{"compound": "Ir1 Rh5 V2", "space_group": "Amm2", "method": "DFT (r2SCAN)", "3d orbital population per V atom (occupied states)": 3.8, "E_F-referenced center of mass of the occupied V 3d partial DOS [eV]": -2.27, "4d orbital population per Rh atom (occupied states)": 8.2, "E_F-referenced center of mass of the occupied Rh 4d partial DOS [eV]": -3.28, "5d orbital population per Ir atom (occupied states)": 7.8, "E_F-referenced center of mass of the occupied Ir 5d partial DOS [eV]": -3.64}
{"compound": "Cr2 S4 V1", "space_group": "Pbam", "method": "DFT (r2SCAN)", "3d orbital population per Cr atom (occupied states)": 4.8, "E_F-referenced center of mass of the occupied Cr 3d partial DOS [eV]": -3.05, "3d orbital population per V atom (occupied states)": 3.8, "E_F-referenced center of mass of the occupied V 3d partial DOS [eV]": -1.67, "3p orbital population per S atom (occupied states)": 4.7, "E_F-referenced center of mass of the occupied S 3p partial DOS [eV]": -4.07}
{"compound": "Na6TiCl8", "space_group": "R-3m", "method": "r2SCAN+U", "3d orbital population per Ti atom (occupied states)": 2.6, "normalized first moment of the occupied Ti 3d projected density of states about the VBM [eV]": -1.22, "3p orbital population per Cl atom (occupied states)": 5.7, "normalized first moment of the occupied Cl 3p projected density of states about the VBM [eV]": -4.11}
{"compound": "K1 O12 P1 S2 Sb2", "space_group": "P1̄", "method": "DFT (r2SCAN)", "3p orbital population per P atom (occupied states)": 1.1, "normalized first moment of the occupied P 3p projected density of states about the VBM [eV]": -5.89, "3p orbital population per S atom (occupied states)": 1.2, "normalized first moment of the occupied S 3p projected density of states about the VBM [eV]": -6.29, "2p orbital population per O atom (occupied states)": 4.9, "normalized first moment of the occupied O 2p projected density of states about the VBM [eV]": -3.28}
{"compound": "Ba1 Te2 Tl2", "space_group": "R3̄m", "method": "r2SCAN+rVV10", "6s orbital population per Tl atom (occupied states)": 1.7, "normalized first moment of the occupied Tl 6s projected density of states about the VBM [eV]": -5.19, "6p orbital population per Tl atom (occupied states)": 1.3, "5p orbital population per Ba atom (occupied states)": 6.0, "normalized first moment of the occupied Ba 5p projected density of states about the VBM [eV]": -13.33, "5s orbital population per Te atom (occupied states)": 1.8}
{"compound": "Rh2 Sr1 Zn2", "space_group": "I4/mmm", "method": "DFT (r2SCAN)", "4d orbital population per Rh atom (occupied states)": 8.8, "E_F-referenced center of mass of the occupied Rh 4d partial DOS [eV]": -2.00, "3d orbital population per Zn atom (occupied states)": 10, "E_F-referenced center of mass of the occupied Zn 3d partial DOS [eV]": -6.94}
{"compound": "Ga2 Ge2 Sr3", "space_group": "Immm", "method": "DFT (r2SCAN)", "4p orbital population per Ge atom (occupied states)": 3.7, "E_F-referenced center of mass of the occupied Ge 4p partial DOS [eV]": -2.10}
{"compound": "Li3Ag(NO3)4", "space_group": "R32", "method": "DFT (r2SCAN)", "4d orbital population per Ag atom (occupied states)": 9.9, "normalized first moment of the occupied Ag 4d projected density of states about the VBM [eV]": -1.00, "2p orbital population per N atom (occupied states)": 1.8, "normalized first moment of the occupied N 2p projected density of states about the VBM [eV]": -8.44, "2p orbital population per O atom (occupied states)": 4.5, "normalized first moment of the occupied O 2p projected density of states about the VBM [eV]": -3.87}
{"compound": "Be1 Cl2 H6 N2", "space_group": "P2₁/c", "method": "r2SCAN+rVV10", "2p orbital population per N atom (occupied states)": 4.3, "normalized first moment of the occupied N 2p projected density of states about the VBM [eV]": -4.90, "1s orbital population per H atom (occupied states)": 0.5, "normalized first moment of the occupied H 1s projected density of states about the VBM [eV]": -5.82, "3p orbital population per Cl atom (occupied states)": 5.5, "normalized first moment of the occupied Cl 3p projected density of states about the VBM [eV]": -0.84}
{"compound": "C12H14CdN4O6", "space_group": "P-1", "method": "r2SCAN+rVV10", "2p orbital population per N atom (occupied states)": 3.5, "normalized first moment of the occupied N 2p projected density of states about the VBM [eV]": -4.13, "1s orbital population per H atom (occupied states)": 0.6, "normalized first moment of the occupied H 1s projected density of states about the VBM [eV]": -5.43}
{"compound": "Ge9 Y2", "space_group": "Pmmn", "method": "DFT (r2SCAN)", "4d orbital population per Y atom (occupied states)": 2.1, "E_F-referenced center of mass of the occupied Y 4d partial DOS [eV]": -2.90, "4s orbital population per Ge atom (occupied states)": 1.4, "E_F-referenced center of mass of the occupied Ge 4s partial DOS [eV]": -8.52, "4p orbital population per Ge atom (occupied states)": 2.6, "E_F-referenced center of mass of the occupied Ge 4p partial DOS [eV]": -3.62}
{"compound": "CuC₆N₂H₄SCl", "space_group": "Ima2", "method": "r2SCAN+rVV10", "3d orbital population per Cu atom (occupied states)": 9.7, "normalized first moment of the occupied Cu 3d projected density of states about the VBM [eV]": -1.04, "2p orbital population per C atom (occupied states)": 2.7, "normalized first moment of the occupied C 2p projected density of states about the VBM [eV]": -5.94, "2p orbital population per N atom (occupied states)": 3.6, "normalized first moment of the occupied N 2p projected density of states about the VBM [eV]": -6.13}
{"compound": "Cd1 F8 Na2 Rh1", "space_group": "Cmmm", "method": "DFT (r2SCAN)", "4d orbital population per Cd atom (occupied states)": 9.9, "normalized first moment of the occupied Cd 4d projected density of states about the VBM [eV]": -5.86, "4d orbital population per Rh atom (occupied states)": 6.6, "normalized first moment of the occupied Rh 4d projected density of states about the VBM [eV]": -3.30, "2p orbital population per F atom (occupied states)": 5.6, "normalized first moment of the occupied F 2p projected density of states about the VBM [eV]": -3.16}
{"compound": "Co1 Fe1 Ga4 Sc2", "space_group": "Pm", "method": "DFT (r2SCAN)", "3d orbital population per Sc atom (occupied states)": 1.9, "E_F-referenced center of mass of the occupied Sc 3d partial DOS [eV]": -1.86, "3d orbital population per Fe atom (occupied states)": 6.7, "E_F-referenced center of mass of the occupied Fe 3d partial DOS [eV]": -2.42, "3d orbital population per Co atom (occupied states)": 7.9, "E_F-referenced center of mass of the occupied Co 3d partial DOS [eV]": -1.80}
{"compound": "Gd2CBr", "space_group": "P63/mmc", "method": "DFT (r2SCAN)", "5d orbital population per Gd atom (occupied states)": 2.0, "E_F-referenced center of mass of the occupied Gd 5d partial DOS [eV]": -3.01, "4f orbital population per Gd atom (occupied states)": 7.0, "E_F-referenced center of mass of the occupied Gd 4f partial DOS [eV]": -5.43, "2p orbital population per C atom (occupied states)": 3.3, "E_F-referenced center of mass of the occupied C 2p partial DOS [eV]": -2.29}
{"compound": "Au4 In1 Zn3", "space_group": "Pmma", "method": "DFT (r2SCAN)", "5d orbital population per Au atom (occupied states)": 9.7, "E_F-referenced center of mass of the occupied Au 5d partial DOS [eV]": -5.20, "3d orbital population per Zn atom (occupied states)": 10, "E_F-referenced center of mass of the occupied Zn 3d partial DOS [eV]": -8.00, "5s orbital population per In atom (occupied states)": 1.4, "E_F-referenced center of mass of the occupied In 5s partial DOS [eV]": -6.51}
{"compound": "Cu1 Pd1 Pt4", "space_group": "P4/mmm", "method": "DFT (r2SCAN)", "4d orbital population per Pd atom (occupied states)": 9.2, "E_F-referenced center of mass of the occupied Pd 4d partial DOS [eV]": -2.84, "5d orbital population per Pt atom (occupied states)": 9.0, "E_F-referenced center of mass of the occupied Pt 5d partial DOS [eV]": -3.22, "3d orbital population per Cu atom (occupied states)": 9.7, "E_F-referenced center of mass of the occupied Cu 3d partial DOS [eV]": -2.42}
{"compound": "BaSr2Ni", "space_group": "Pnna", "method": "DFT (r2SCAN)", "5p orbital population per Ba atom (occupied states)": 6.0, "E_F-referenced center of mass of the occupied Ba 5p partial DOS [eV]": -14.26, "3d orbital population per Ni atom (occupied states)": 9.2, "E_F-referenced center of mass of the occupied Ni 3d partial DOS [eV]": -1.42}
{"compound": "Ni2 Ru1 Y3", "space_group": "P4/mmm", "method": "DFT (r2SCAN)", "4d orbital population per Y atom (occupied states)": 2.2, "E_F-referenced center of mass of the occupied Y 4d partial DOS [eV]": -2.12, "3d orbital population per Ni atom (occupied states)": 8.9, "E_F-referenced center of mass of the occupied Ni 3d partial DOS [eV]": -1.74, "4d orbital population per Ru atom (occupied states)": 7.5, "E_F-referenced center of mass of the occupied Ru 4d partial DOS [eV]": -1.76}
{"compound": "C₁₀H₆N₁₂O₈", "space_group": "P2₁/c", "method": "r2SCAN+rVV10", "2p orbital population per C atom (occupied states)": 2.5, "normalized first moment of the occupied C 2p projected density of states about the VBM [eV]": -5.42, "1s orbital population per H atom (occupied states)": 0.7, "normalized first moment of the occupied H 1s projected density of states about the VBM [eV]": -5.35, "2p orbital population per O atom (occupied states)": 4.1, "normalized first moment of the occupied O 2p projected density of states about the VBM [eV]": -3.87}
{"compound": "C14H7Cl2FN2O3", "space_group": "P-1", "method": "r2SCAN+rVV10", "2p orbital population per N atom (occupied states)": 3.4, "normalized first moment of the occupied N 2p projected density of states about the VBM [eV]": -4.83, "3p orbital population per Cl atom (occupied states)": 5.0, "normalized first moment of the occupied Cl 3p projected density of states about the VBM [eV]": -3.23, "2p orbital population per F atom (occupied states)": 5.2, "normalized first moment of the occupied F 2p projected density of states about the VBM [eV]": -6.33}
{"compound": "SrMoF7", "space_group": "P21", "method": "r2SCAN+U", "4d orbital population per Mo atom (occupied states)": 3.1, "normalized first moment of the occupied Mo 4d projected density of states about the VBM [eV]": -5.37, "2p orbital population per F atom (occupied states)": 5.6, "normalized first moment of the occupied F 2p projected density of states about the VBM [eV]": -4.06}
{"compound": "BaBiCuTe3", "space_group": "P21/m", "method": "r2SCAN+rVV10", "5p orbital population per Ba atom (occupied states)": 6.0, "normalized first moment of the occupied Ba 5p projected density of states about the VBM [eV]": -13.89, "6s orbital population per Bi atom (occupied states)": 2.0, "normalized first moment of the occupied Bi 6s projected density of states about the VBM [eV]": -11.22, "6p orbital population per Bi atom (occupied states)": 2.5, "3d orbital population per Cu atom (occupied states)": 9.9}
{"compound": "In2 Ni8 Sb1", "space_group": "C2/m", "method": "DFT (r2SCAN)", "5s orbital population per Sb atom (occupied states)": 1.6, "E_F-referenced center of mass of the occupied Sb 5s partial DOS [eV]": -11.02, "5p orbital population per Sb atom (occupied states)": 3.6, "E_F-referenced center of mass of the occupied Sb 5p partial DOS [eV]": -5.18}